DFT results

We ran r2SCAN on cubic LiTaRu$_{2}$ in Fm$\bar{3}$m, No. 225 and found that its density ρ is 11.57 g/cc, its atomisation energy per atom is 5.74 eV atom⁻¹ and its N(E$_{F}$) is 0.77 per eV per atom.
When a sheet of MoS2 (+3% uniaxial strain along a shortest lattice vector, other dimensions held) is calculated with PBE, the calculated energy band gap is 1.32 eV.
When monoclinic LuAlF$_{6}$ in P2$_{1}$/c, No. 14 is calculated with r2SCAN, the mean atomic volume is 14.4 Å^3/atom.
We ran r²SCAN+D4 on monoclinic LiCH$_{3}$S in P2$_{1}$/m, No. 11 and found that its mean atomic volume is 13.3 Å^3/atom.